DFT results

At the DFT-r2SCAN level, YCoS3 (space group Pnma) shows a hydrostatic bulk modulus of 96.6 GPa. According to DFT-r2SCAN, YNi6Ga6 (space group Immm) has a hydrostatic bulk modulus of 148 GPa.